First-principles data

With r²SCAN, we obtain for TmTa5B12 in P2/m, no. 10 a volume of the conventional unit cell (Z = 1) of 169.2 Å³.
With PBE+D3(BJ), we obtain for Bi2Se3 in C2/m, no. 12 a volume of the conventional unit cell (10 atoms) of 282.3 Å³.
Calculations on MgI2 in R-3m, no. 166 with rVV10 yield a volume of the conventional unit cell (hexagonal axes) of 624.3 Å³ and a number of formula units Z of 6.
With SevenNet-0 (machine-learned potential), we obtain for MgAcReO6 in P312, no. 149 a volume of the conventional unit cell (Z = 1) of 131.2 Å³.
With PET-OMAD-S (machine-learned potential), we obtain for Ag3BiSe4 in C2/m, no. 12 a volume of the conventional unit cell of 355.3 Å³, a number of formula units Z of 2 and a volume per atom of 22.21 Å³.
With HSEsol, we obtain for NiTe in R3m, no. 160 a volume of the conventional unit cell (hexagonal axes) of 327.6 Å³ and a number of atoms in the cell of 18.
With BEEF-vdW, we obtain for Ca3Li2Al in P4/mmm, no. 123 a volume of the conventional unit cell (Z = 1) of 174.8 Å³.
With r²SCAN, we obtain for Hf2SnSiO8 in Imm2, no. 44 a volume of the conventional unit cell of 267.8 Å³ and a number of formula units Z of 2.
Calculations on CuZn in R-3m, no. 166 with DFT-LDA yield a volume of the conventional unit cell (hexagonal axes) of 72.38 Å³ and a number of formula units Z of 3.
With GGA-PBE, we obtain for Ba2ZrTiO6 in P4mm a volume of the conventional unit cell of 142.9 Å³, a number of formula units Z of 1 and a volume per atom of 14.29 Å³.
With r²SCANh, we obtain for MnVCl5 in C2/m a volume of the conventional unit cell of 689.1 Å³ and a number of formula units Z of 4.
With LAK, we obtain for alpha-WCl6 a volume of the conventional unit cell (hexagonal axes, 21 atoms) of 543.7 Å³ and a volume per atom of 25.89 Å³.